1. Al1 Sb1 [No. 8]: PET-MAD-S 1.6 (machine-learned potential) cell volume (Z = 6) 304.1 Å³
2. In1 Pt5 [No. 189]: r2SCAN+D3(BJ) unit-cell volume 94.45 Å³, number of atoms in the cell 6, volume per atom 15.74 Å³